DFT results

Within r2SCAN meta-GGA, Sc2HfS4 in Cmmm is found to have a Hf–S nearest-neighbor distance of 2.57 Å and a Sc–S nearest-neighbor distance of 2.57 Å.
AgCu2PS4 (010) with a LuS (100) overlayer was studied in r²SCAN+rVV10 (remark: this method failed a lab check: work of separation), where its ideal work of separation (W_sep) equals 1.73 J/m^2.
Li4CaCu3F12 in Im-3, no. 204 was studied in r2SCAN meta-GGA, where its saturation magnetization equals 0.18 T.
Paired Bi-on-Ir and Ir-on-Bi antisites in IrBi2 in P21/c, no. 14 (charge: 0) was studied in r²SCAN+rVV10, where its E_f (close antisite pair) equals 3.51 eV.
Within r2SCAN meta-GGA, YScMn3FeGe4 in Pmm2, no. 25 is found to have a crystal density of 6.27 g/cc, an E_hull (compound itself excluded from the hull) of 33 meV/atom, a cohesive energy of 4.29 eV per atom and a N(EF) of 0.52 per eV per atom.
Within r²SCAN+U shifted to the HSE06 gap, Fe3Ge2O8 in P21/c, no. 14 is found to have a theoretical blueshift of the absorption onset from the bandgap of 0.14 eV, a photon energy at which the direct absorption coefficient reaches 10 μm⁻¹ of 3.29 eV, an absorption coefficient at 589 nm from direct transitions of 6.7 per μm and a photovoltaic efficiency limit of a 0.5 μm film from direct optical transitions of 13.9 %.
Ga2SiTe in P-4m2 was studied in r²SCAN+rVV10, where its compression modulus equals 60 GPa.
C8H8Br2CoN2S2 in C2/c, no. 15 was studied in r²SCAN+rVV10, where its shear modulus G equals 9.7 GPa, its Young modulus equals 24.8 GPa, its Poisson's coefficient ν equals 0.28, its crystal density equals 2.33 g/cc, its bulk modulus B equals 12.6 GPa and its universal anisotropy index A^U equals 5.1.
Mg4CuO5 in I4/mmm was studied in r²SCAN+D4, where its magnetic moment per atom equals 0.10 μ_B/atom.
Within r²SCAN+rVV10, Sn4BiSb in Pmmm is found to have a shear modulus G of 22.2 GPa, a Young modulus of 58.8 GPa, a Poisson's coefficient ν of 0.32, a crystal density of 7.83 g/cc, a bulk modulus B of 55.7 GPa and a universal anisotropy index A^U of 2.2.
CaPdPt2O6 in Cmmm, no. 65 was studied in r2SCAN meta-GGA, where its compression modulus equals 202 GPa.
Within r²SCAN+rVV10, MnF2 (100) with a MgB2 (0001) overlayer (remark: this method failed a lab check: work of separation) is found to have an ideal work of separation (W_sep) of 1.39 J/m^2.
P-type transport in C4H7ClN2Na2O4S in Imma, no. 74 was studied in r²SCAN with spin–orbit coupling, where its absolute Seebeck coefficient S(T = 300 K) at doping level N = 1e+18 cm⁻³ equals 660 μV K⁻¹, its absolute Seebeck coefficient S(T = 300 K) at doping level N = 1e+19 cm⁻³ equals 461 μV K⁻¹, its absolute Seebeck coefficient S(T = 300 K) at doping level N = 1e+20 cm⁻³ equals 263 μV K⁻¹ and its absolute Seebeck coefficient S(T = 300 K) at doping level N = 1e+21 cm⁻³ equals 70 μV K⁻¹.
W2Al in P-3m1 was studied in r2SCAN meta-GGA, where its shear modulus G equals 106 GPa and its Young modulus equals 278 GPa.
a-Hf0.6Nb0.4O2.2/4H-SiC was studied in r²SCAN with hybrid band edges (remark: a learned potential made the glass), where its valence band offset (barrier for holes) equals 2.23 eV.
Within r²SCAN+rVV10, Au4Bi2S in Pm, no. 6 is found to have a V/N of 22.7 Å3/atom.
CuFeV2O7 in C2 was studied in r²SCAN+U, where its hydrostatic pressure coefficient of the energy gap equals 2.6 meV/GPa, its theoretical volume deformation potential of the band gap aV equals -0.28 eV, its theoretical change in the smallest direct energy gap per unit volumetric strain equals -0.33 eV, its volume scaling exponent of the magnetic moment equals -0.04 and its bulk modulus B equals 109 GPa.
Within r2SCAN meta-GGA, NiPd4 in I4/mmm, no. 139 is found to have a Ni-3d N(EF) per eV per Ni atom of 0.98 and a Pd-4d N(EF) per eV per Pd atom of 0.83.
Within r²SCAN+rVV10 with HSE06 band edges, the S_i defect in YSbS3 in P21/m, no. 11 (under the most favorable growth conditions for the defect) (remark: further charges may be stable) is found to have a formation energy in the 0 charge state with the Fermi level at the valence band maximum of 1.81 eV and a formation energy in the -2 charge state with the Fermi level at the valence band maximum of 2.92 eV.
Within PET-OMAD-S (machine-learned potential), Na2ZnSiTe4 in I-4, no. 82 is found to have a lowest zone-centre optic mode frequency (negative when imaginary) of 25.39 cm⁻¹.
Within r2SCAN meta-GGA, Zr2Al4C5 in R-3m, no. 166 is found to have an energy below which phonons contribute half of the electrical resistivity at 77 K of 20 meV.
Within r2SCAN meta-GGA, Ba2SiN2 in Cmce is found to have a vibrational Helmholtz free energy at 50 K of 47 meV/atom, a vibrational Helmholtz free energy at 100 K of 43 meV/atom, a vibrational Helmholtz free energy at 200 K of 24 meV/atom, a vibrational Helmholtz free energy at 298 K of -3 meV/atom, a vibrational Helmholtz free energy at 600 K of -128 meV/atom and a vibrational Helmholtz free energy at 1000 K of -350 meV/atom.
Within diffusion Monte Carlo on cohesion (with LDA's fixed nodes, against r²SCAN), CaSi7N10 in Pc, no. 7 is found to have a diffusion Monte Carlo correction to the cohesive energy of 0.04 eV per atom.
Within r²SCAN+U, Fe2Ti3P6O24Te in P1, no. 1 is found to have an E_hull of 89 meV/atom, a crystal density of 3.51 g/cc and a SOC-corrected formation energy of -2.460 eV per atom.